The (10-12) face of MgAs2O6 (P-31m) was studied in HSE06, as a correction to r2SCAN+rVV10, where its surface IP (HSE06) equals 9.27 eV and its EA (HSE06, most stable surface) equals 3.93 eV.
Within HSE06, as a correction to r2SCAN, the (010) surface of Tl2AlCl9 (C2221) is found to have a surface IP (HSE06) of 9.30 eV and a depth of the HSE06 conduction band minimum below the vacuum level of 7.20 eV.
The (010) surface of LaNbO4 (P2/c) was studied in HSE06, as a correction to r2SCAN+rVV10, where its surface IP (HSE06) equals 7.83 eV and its depth of the HSE06 conduction band minimum below the vacuum level equals 2.89 eV.
Within HSE06, as a correction to r2SCAN+rVV10, the (10-1) face of WCoPb2O6 (C2/m) is found to have a surface IP (HSE06) of 6.26 eV and a depth of the HSE06 conduction band minimum below the vacuum level of 3.44 eV.
Within HSE06, as a correction to r2SCAN+U+rVV10, the (001) face of MnZnGeO4 (P4322) is found to have a surface IP (HSE06) of 5.44 eV and a depth of the HSE06 conduction band minimum below the vacuum level of 3.10 eV.
The (010) face of CdLi2SiSe4 (Pmn21) (atoms: as cut, against: water) was studied in HSE06, as a correction to r2SCAN+rVV10, where its surface IP (HSE06) equals 5.82 eV and its depth of the HSE06 conduction band minimum below the vacuum level equals 2.65 eV.